Calculated properties

When Se_O in perovskite potassium metatantalate (1 out of 24) is calculated with r2SCAN, the mean distance from the doped site to its 2 nearest neighbours is 2.475 Å and the change in volume per atom is 9.044 %.